{"compound": "AlO4Zn2", "space_group": "I4/mmm", "method": "SevenNet-l3i5 (machine-learned potential)", "volume of the unit cell [Å³]": 143.8, "number of formula units Z": 2}
{"compound": "LiMgO8Os2", "space_group": "Cmmm", "method": "DFT-r2SCAN", "cell volume V [Å³]": 261.6, "number of formula units Z": 2}
{"compound": "Cu2MgSSeSiTe2", "space_group": "Cm", "method": "HSE12+SOC", "cell volume V (Z = 2) [Å³]": 383.8}
{"compound": "LaYH4", "space_group": "R-3m", "method": "DFT-r2SCAN", "conventional cell volume (hexagonal axes, 18 atoms) [Å³]": 241.2}
{"compound": "Si2V", "space_group": "Cmcm", "method": "r2SCAN-L", "conventional cell volume [Å³]": 156.9, "number of formula units Z": 4}
{"compound": "Ca3Sb4Zn3", "space_group": "I-43d", "method": "DFT-r2SCAN", "volume of the conventional unit cell [Å³]": 984.8, "number of atoms in the cell": 40}
{"compound": "Ta3TiV6Cu2", "space_group": "R3m", "method": "DFT-r2SCAN", "conventional cell volume (hexagonal axes) [Å³]": 521.5, "number of formula units Z": 3, "volume per atom [Å³]": 14.49}
{"compound": "La3Tl3Se2STe3", "space_group": "Cm", "method": "DFT-HSE06", "unit cell volume (24 atoms) [Å³]": 838.7, "volume per atom [Å³]": 34.95}